First-principles data

r2SCAN meta-GGA run on hexagonal Ba3MgSb2O9 (P63/mmc, No. 194) finished: electron density of states mass = 0.42 m_e, effective density of conduction states at 300 K = 6.8e+18 per cm³, distance to the next conduction band = 0.70 eV, hole mass = 2.2 m_e, hole density of states mass = 2.0 m_e, effective density of valence states at 300 K = 7.3e+19 per cm³
DFT (PBEsol) run on K2ZnSiTe4 (I-42m) (remark: doubtful) finished: mean electronic relative permittivity = 7.578, long-wavelength refractive index (mean over directions) = 2.753
r2SCAN+U run on rhombohedral Cs2KVF6 (R-3m, No. 166) finished: mean Bader basin volume (Cs) = 33.7 Å³, mean Bader basin volume (K) = 17.9 Å³, mean Bader basin volume (V) = 7.7 Å³, mean Bader basin volume (F) = 15.3 Å³
r2SCAN meta-GGA run on hexagonal Nb2Co3Ir (P63/mmc, No. 194) finished: quadrupole coupling size (Co) = 22.1 MHz, highest NQR line (Co) = 4.72 MHz